Calculated properties

crystal  symmetry  theory  remark  result
CoNiSi  Pnma  MACE-MPA-0 (machine-learned potential)  -  volume of the conventional unit cell (12 atoms) 128.2 Å³; volume per atom 10.68 Å³
Ca₂HfTaN₄  P2/m  r²SCAN  -  volume of the conventional unit cell 99.60 Å³; number of atoms in the cell 8
Ni₄ZnSb  C2/m  MACE-MPA-0 (machine-learned potential)  -  volume of the conventional unit cell 152.7 Å³; number of formula units Z 2; volume per atom 12.73 Å³
AlBAs2  R3m  optB88-vdW  -  volume of the conventional unit cell (hexagonal axes, Z = 3) 228.6 Å³
WN  P6₃/mmc  GGA-PBEsol  -  volume of the conventional unit cell 39.69 Å³; number of atoms in the cell 4
Mg6GaSn2  Immm  OFR2  -  volume of the conventional unit cell 433.8 Å³; number of atoms in the cell 18
BaHfS3  P3m1  GGA-PBE  -  volume of the conventional unit cell (Z = 1) 128.4 Å³
C₃H₉ClSi  P2₁/m  rVV10  -  volume of the conventional unit cell (28 atoms) 298.2 Å³
brownmillerite Ca₂Al₂O₅  -  r2SCAN+rVV10  -  volume of the conventional unit cell 403.2 Å³; number of formula units Z 4
Co4PdNi  P-6m2  EAM (force field)  -  volume of the conventional unit cell 71.09 Å³; number of atoms in the cell 6; volume per atom 11.85 Å³
LiGe₂As₃  Cc  r2SCAN+rVV10  -  volume of the conventional unit cell (24 atoms) 541.9 Å³
Sr3SnSe  Pm-3m  GGA-PBEsol  -  volume of the conventional unit cell (5 atoms) 189.5 Å³
BaMgSe₂  Cmcm  r2SCAN+rVV10  -  volume of the conventional unit cell 469.8 Å³; number of atoms in the cell 16; volume per atom 29.36 Å³
Mn3Fe2Co2  R3m  r²SCAN  -  volume of the conventional unit cell (hexagonal axes) 212.7 Å³; number of atoms in the cell 21
CsRbPtTe₂  Imm2  r2SCAN+rVV10  -  volume of the conventional unit cell (Z = 2) 360.6 Å³; volume per atom 36.06 Å³
MgPtGa  P-6m2  revTPSS  doubtful: the cell isn't fully relaxed  volume of the conventional unit cell 48.27 Å³; number of formula units Z 1